First-principles data

According to r2SCAN, against HSE06's band edges, Na on Mg's site in MgZnO2 (space group P3m1) has a defect's acceptor level, above the valence-band top of 0.89 eV and a defect's deepest level, from the nearer band edge of 0.89 eV.
At the r2SCAN+rVV10, against HSE06's band edges level, Bi_Te in ordered Mg0.25Cd0.75Te (space group Amm2) shows a defect's acceptor level, above the valence-band top of 0.82 eV, a defect's deepest level, from the nearer band edge of 0.82 eV, a peak of the defect's emission of 0.85 eV and a defect's classical barrier to capture of 0.75 eV.
At the a hydrogen-like model (on r2SCAN's band mass) level, Li_In in zinc-blende indium(III) phosphide (space group F-43m) (remark: a hydrogen-like estimate) shows a defect's acceptor level, above the valence-band top of 0.04 eV and a defect's deepest level, from the nearer band edge of 0.18 eV.